Calculated properties

We ran HSE on interstitial O in amorphous Y2O3 (remark: this method failed its lab check; a learned potential made the glass) and found that its standard deviation of the (0/-1) charge transition level above the VBM across sites is 0.26 eV, its standard deviation of the (-1/-2) charge transition level above the VBM across sites is 0.31 eV and its standard deviation of the (0/-2) charge transition level above the VBM across sites is 0.22 eV.
We ran HSE on Sn_Si in non-crystalline Si40N40O20 (remark: this method failed its lab check in oxides; a learned potential made the glass) and found that its standard deviation of the (0/-1) charge transition level above the VBM across sites is 0.35 eV, its standard deviation of the (-1/-2) charge transition level above the VBM across sites is 0.47 eV and its standard deviation of the (0/-2) charge transition level above the VBM across sites is 0.35 eV.
We ran HSE on Ce_Zr in non-crystalline O66.67Zr33.33 (remark: this method failed its lab check; a learned potential made the glass; the carrier often lies away from the defect) and found that its standard deviation of the (+1/0) charge transition level above the VBM across sites is 0.18 eV.
We ran HSE on Pt_i in non-crystalline O63.64La18.18Si18.18 (remark: this method failed its lab check; a learned potential made the glass) and found that its standard deviation of the (+3/+2) charge transition level above the VBM across sites is 0.26 eV, its standard deviation of the (+2/+1) charge transition level above the VBM across sites is 0.22 eV, its standard deviation of the (+1/0) charge transition level above the VBM across sites is 0.28 eV and its standard deviation of the (0/-1) charge transition level above the VBM across sites is 0.31 eV.
When electrons trapped by the film itself in amorphous As2Se3 is calculated with HSE (remark: this method missed its lab check; a learned potential made the glass), the standard deviation of the (0/-1) charge transition level above the VBM across sites is 0.21 eV, the standard deviation of the (-1/-2) charge transition level above the VBM across sites is 0.15 eV and the standard deviation of the (0/-2) charge transition level above the VBM across sites is 0.12 eV.
We ran HSE on Cd_Hf in non-crystalline O62.5Al25Hf12.5 (remark: this method failed its lab check; a learned potential made the glass) and found that its standard deviation of the (0/-1) charge transition level above the VBM across sites is 0.40 eV, its standard deviation of the (-1/-2) charge transition level above the VBM across sites is 0.20 eV and its standard deviation of the (0/-2) charge transition level above the VBM across sites is 0.17 eV.
We ran HSE on Si_Hf in non-crystalline O66.67Hf33.33 (remark: this method failed its lab check; a learned potential made the glass; the carrier often lies away from the defect) and found that its standard deviation of the (0/-1) charge transition level above the VBM across sites is 0.29 eV and its standard deviation of the (-1/-2) charge transition level above the VBM across sites is 0.48 eV.
We ran HSE on Au_Al in non-crystalline Al42.86O42.86N14.29 (remark: this method failed its lab check in oxides; a learned potential made the glass; the carrier often lies away from the defect) and found that its standard deviation of the (+1/0) charge transition level above the VBM across sites is 0.37 eV.
We ran HSE on Fe_Al in non-crystalline Al50N50 (remark: this method failed its lab check in oxides; a learned potential made the glass; often metastable) and found that its standard deviation of the (-1/-2) charge transition level above the VBM across sites is 0.38 eV.
We ran HSE on Se_O in non-crystalline O60In40 (remark: this method failed its lab check; a learned potential made the glass; often metastable) and found that its standard deviation of the (+2/+1) charge transition level above the VBM across sites is 0.23 eV.
When Ti_Zr in non-crystalline O66.67Zr16.67Si16.67 is calculated with HSE (remark: this method failed its lab check; a learned potential made the glass; the carrier often lies away from the defect), the standard deviation of the (-1/-2) charge transition level above the VBM across sites is 0.21 eV.
We ran HSE on Ca_Ti in non-crystalline O66.67Ti33.33 (remark: this method failed its lab check; a learned potential made the glass) and found that its standard deviation of the (0/-1) charge transition level above the VBM across sites is 0.27 eV, its standard deviation of the (-1/-2) charge transition level above the VBM across sites is 0.28 eV and its standard deviation of the (0/-2) charge transition level above the VBM across sites is 0.09 eV.
We ran HSE on interstitial K in amorphous Al2SiO5 (remark: this method failed its lab check; a learned potential made the glass; HSE06 spreads holes too much in silica; the carrier often lies away from the defect) and found that its standard deviation of the (+1/0) charge transition level above the VBM across sites is 0.07 eV.
We ran HSE on Ta_W in non-crystalline O75W25 (remark: this method failed its lab check; a learned potential made the glass; the carrier often lies away from the defect) and found that its standard deviation of the (-1/-2) charge transition level above the VBM across sites is 0.30 eV and its standard deviation of the (-2/-3) charge transition level above the VBM across sites is 0.18 eV.